First-principles data

## orthorhombic AlGa2BP4 (space group Amm2)
rev-vdW-DF2 results
unit cell volume (16 atoms): 294.4 Å³
volume per atom: 18.40 Å³

## tetragonal GaAuSe2 (space group P42/m)
GGA-PBEsol results
conventional cell volume (8 atoms): 232.8 Å³

## Mg3NSb (space group Pm-3m)
GGA-PBEsol results
conventional cell volume (Z = 1): 81.69 Å³

## Cs6OSe2 (space group P-3m1)
r2SCAN+D3(BJ) results
volume of the conventional unit cell: 339.2 Å³
number of formula units Z: 1
volume per atom: 37.68 Å³

## monoclinic MoRbO2N (space group Cm)
r²SCAN results
cell volume V: 162.6 Å³
number of atoms in the cell: 10

## orthorhombic ZnCaSrAs2 (space group Cmc21)
r²SCAN results
volume of the unit cell (20 atoms): 501.6 Å³

## triclinic V8Ni11O32 (space group P-1)
r2SCAN+U results
conventional cell volume (Z = 1): 551.8 Å³
volume per atom: 10.82 Å³

## tetragonal Al2Ni (space group I4/mcm)
r2SCAN+rVV10 results
unit cell volume: 161.7 Å³
number of atoms in the cell: 12